Within DFT-PBE, BaCuTeF in P4/nmm is found to have a unit cell volume (8 atoms) of 188.8 Å³. orthorhombic ZnGeN2 in Pna21 was studied in DFT-PBEsol, where its unit cell volume (16 atoms) equals 182.2 Å³. Within Stillinger-Weber (force field), Zn2SeTe in R3m is found to have a cell volume (hexagonal axes, 24 atoms) of 613.9 Å³. Tl2BaPtO4 in I-4m2 was studied in DFT-HSE06, where its volume of the conventional unit cell (Z = 2) equals 286.2 Å³. SrLaAgSe2S in Cmcm was studied in r2SCAN+rVV10, where its conventional cell volume (Z = 4) equals 624.0 Å³ and its volume per atom equals 26.00 Å³. Cu2Bi4Te in R-3m was studied in r2SCAN+rVV10, where its unit-cell volume (hexagonal axes) equals 622.2 Å³, its number of atoms in the cell equals 21 and its volume per atom equals 29.63 Å³. HfO(OH)2 in P21/c was studied in DFT-r2SCAN, where its volume of the unit cell (Z = 4) equals 210.7 Å³. Within SOGGA11, Co3CuN in Pm-3m is found to have a conventional cell volume of 52.93 Å³ and a number of formula units Z of 1. Within r2SCAN+rVV10, Zn(OH)Br in P212121 is found to have a conventional cell volume of 285.9 Å³, a number of atoms in the cell of 16 and a volume per atom of 17.87 Å³. LuCuO3 in Cmc21 was studied in r2SCAN+U, where its cell volume equals 702.0 Å³ and its number of formula units Z equals 12. CdCrO(AsO4) in C2/c was studied in r2SCAN+U, where its unit-cell volume equals 380.5 Å³, its number of formula units Z equals 4 and its volume per atom equals 11.89 Å³. Cs2Th2S5 in Cmce was studied in r2SCAN+rVV10, where its volume of the conventional unit cell equals 1044 Å³ and its number of formula units Z equals 4. Within DFT-r2SCAN, TiWRuAl in F-43m is found to have a conventional cell volume of 239.6 Å³, a number of formula units Z of 4 and a volume per atom of 14.98 Å³. Sc2In2AlN5 in R3m was studied in PET-OMAD-S (machine-learned potential), where its volume of the conventional unit cell (hexagonal axes) equals 334.3 Å³ and its number of atoms in the cell equals 30. Lu7HfW8O32 in P1 was studied in r2SCAN+U, where its unit cell volume (48 atoms) equals 559.7 Å³. Within DFT-r2SCAN, Cs2NaSb in P63/mmc is found to have a volume of the unit cell (8 atoms) of 367.7 Å³.